With PET-OMAD-S (machine-learned potential), we obtain for PdIn2Sn2 (I4mm, No. 107) a cell volume of 226.4 Å³ and a number of formula units Z of 2.

With rev-vdW-DF2, we obtain for CaZnAsI (R-3m, No. 166) a cell volume (hexagonal axes, Z = 6) of 658.0 Å³.

With r2SCAN+rVV10, we obtain for ScTi3Sb4 (C2/m) a cell volume (Z = 2) of 363.2 Å³ and a volume per atom of 22.70 Å³.

Calculations on stishovite (SiO2) with B3LYP yield a cell volume (6 atoms) of 47.46 Å³.

With PBE, we obtain for LiVO2 (I41/amd, No. 141) a cell volume of 281.8 Å³ and a number of atoms in the cell of 32.

With PBEsol, we obtain for Cu3AuAg2Zn8 (Pm, No. 6) (remark: doubtful: the cell's symmetry or starting geometry may have kept it from a lower structure) a cell volume of 204.4 Å³ and a number of formula units Z of 1.

Calculations on In2Ga2S5Se (C2, No. 5) with PET-OMat-S+D3(BJ) (machine-learned potential) yield a cell volume of 414.4 Å³ and a number of formula units Z of 2.

Calculations on LaAlZrO5 (P-1, No. 2) with r²SCAN yield a cell volume of 218.4 Å³, a number of formula units Z of 2 and a volume per atom of 13.65 Å³.

With PBEsol, we obtain for FrNa2TaO4 (I-42m, No. 121) a cell volume of 292.3 Å³ and a number of formula units Z of 2.

With AM05, we obtain for Al2O3 (P63/mmc) a cell volume of 91.92 Å³, a number of formula units Z of 2 and a volume per atom of 9.192 Å³.

Calculations on C16H17NO (P21, No. 4) with r2SCAN+rVV10 yield a cell volume of 602.7 Å³ and a number of atoms in the cell of 70.

With WC, we obtain for K3Cu3P2 (R-3m, No. 166) a cell volume (hexagonal axes) of 531.0 Å³ and a number of atoms in the cell of 24.

With PET-MAD-S 1.6 (machine-learned potential), we obtain for Mg2Cd2Te3S (Pm) a cell volume of 272.6 Å³, a number of formula units Z of 1 and a volume per atom of 34.08 Å³.

Calculations on Zr3WCoRuSi3 (Pm, No. 6) with PW91 yield a cell volume of 143.8 Å³, a number of atoms in the cell of 9 and a volume per atom of 15.98 Å³.

With HISS, we obtain for VRh (Cmmm, No. 65) a cell volume (Z = 4) of 104.9 Å³ and a volume per atom of 13.11 Å³.

Calculations on PbCdS2 (Pmn21, No. 31) with PET-MAD-S 1.6 (machine-learned potential) yield a cell volume (Z = 2) of 197.1 Å³ and a volume per atom of 24.63 Å³.

Calculations on Mn4PtNi5 (P4/mmm, No. 123) with PET-OMat-S (machine-learned potential) yield a cell volume of 124.4 Å³ and a number of atoms in the cell of 10.

Calculations on C7H5NTe5 (P-1) with rVV10 yield a cell volume of 621.3 Å³ and a number of formula units Z of 2.

With HSE06, we obtain for Sn2As2Te5 (Cm, No. 8) a cell volume of 569.5 Å³ and a number of formula units Z of 2.

Calculations on HfMoW2Si4 (Pmmm, No. 47) with PBEsol yield a cell volume of 118.7 Å³, a number of formula units Z of 1 and a volume per atom of 14.84 Å³.

Calculations on ZrS2 (P21/c) with r²SCAN yield a cell volume of 248.3 Å³, a number of formula units Z of 4 and a volume per atom of 20.69 Å³.

With r²SCAN, we obtain for AgAl6O9 (P2/m) a cell volume (Z = 2) of 344.3 Å³.

With r²SCAN, we obtain for Co2AgSn4 (R-3m, No. 166) a cell volume (hexagonal axes, Z = 3) of 410.3 Å³ and a volume per atom of 19.54 Å³.

Calculations on GaAlN2 (Cm, No. 8) with PET-MAD-S 1.6 (machine-learned potential) yield a cell volume of 261.5 Å³ and a number of atoms in the cell of 24.